DFT results

BaAu2Sn (space group No. 166)
functional: DFT-HSE06
theoretical electronic band gap: 0.00 eV

AgMnInTe3 (space group No. 8), absolute temperature 300 K
functional: r2SCAN+rVV10
100 × F_cubic/F_harmonic at classical thermal displacements: 25
100 × τ_4ph⁻¹/τ_total⁻¹ for heat-carrying modes: 32
coherences' conductivity κ_C as a percentage of total lattice thermal conductivity: 3

Ra2CuTeO6 (space group No. 139)
functional: DFT-HSE06
E_f: -1.74 eV atom⁻¹

TaW4Si10 (space group I4/mmm)
functional: DFT-r2SCAN
Re ε_r at 633 nm wavelength: 23
imaginary part of the dielectric function at 633 nm: 8.4

Y6Ir5Pd (space group No. 71)
functional: DFT-r2SCAN
Y 4d orbital occupancy per atom: 2.1
E_F-referenced center of mass of the occupied Y 4d partial DOS: -2.83 eV
Ir 5d orbital occupancy per atom: 8.1
E_F-referenced center of mass of the occupied Ir 5d partial DOS: -2.54 eV
Pd 4d orbital occupancy per atom: 9.3
E_F-referenced center of mass of the occupied Pd 4d partial DOS: -3.35 eV

ZrMnAl2 (space group No. 63)
functional: DFT-r2SCAN
unscreened Drude plasma energy: 3.08 eV
minimum unscreened plasma energy over polarizations: 2.70 eV
lowest plasmon energy ħω_pl: 16.54 eV
solar absorptance of an opaque sample: 45 %
luminous transmittance T_lum for a 10 nm thin film: 22 %
width of the hyperbolic frequency range: 0.00 eV

Sc30Ti6N37 (space group No. 1), spin polarisation off
functional: DFT-r2SCAN
theoretical electronic band gap: 0.00 eV

Ta3B (space group No. 59)
functional: DFT-r2SCAN
E_f: -0.45 eV atom⁻¹